Simulation summary

| compound | space group | functional | result |
|---|---|---|---|
| hexagonal GaS (gallium monosulfide) | P6_3/mmc, #194 | r2SCAN+rVV10 | area-normalized exfoliation energy 15.2 meV Å⁻²; energy of exfoliation 42 meV per atom; monolayer ionization potential 6.49 eV; monolayer electron affinity 3.69 eV |
| GaSe | C2/m | r2SCAN+rVV10 | area-normalized exfoliation energy 15.1 meV Å⁻²; energy of exfoliation 53 meV per atom; monolayer ionization potential 5.79 eV; monolayer electron affinity 3.42 eV |
| monoclinic InTe2 | C2/m, #12 | r2SCAN+rVV10 | area-normalized exfoliation energy 19.0 meV Å⁻²; energy of exfoliation 52 meV per atom; monolayer ionization potential 5.16 eV |
| monoclinic AgC5O3NH4S | C2, #5 | r2SCAN+rVV10 | area-normalized exfoliation energy 28.8 meV Å⁻²; energy of exfoliation 89 meV per atom; monolayer ionization potential 4.87 eV; monolayer electron affinity 3.35 eV; vertical distance between the top and bottom atoms of a layer 3.84 angstrom |
| 1T-platinum disulphide | - | rev-vdW-DF2 | area-normalized exfoliation energy 23.19 meV Å⁻² |
| triclinic ordered GeTe0.25S0.75 | P-1, #2 | r2SCAN+D4 | area-normalized exfoliation energy 24.7 meV Å⁻²; ionisation energy of a free-standing layer 5.047 eV; isolated-layer net areal moment density m/A 0 μB per nm²; calculated ΔE (lowest direct gap − fundamental gap, free-standing 1L) 0.06 eV; calculated band gap shift of the free-standing single layer relative to the bulk 0.58 eV |
| hexagonal Ge3Sb2O9 | P6_3/m, #176 | r2SCAN+rVV10 | area-normalized exfoliation energy 44.5 meV Å⁻²; energy of exfoliation 137 meV per atom; rigid-layer exfoliation energy 56.3 meV Å⁻² |